Crystal, Symmetry, Functional, Cell volume [Å³], Number of atoms in the cell
Hf4O, Pm-3m, SCAN+rVV10, 87.30, 5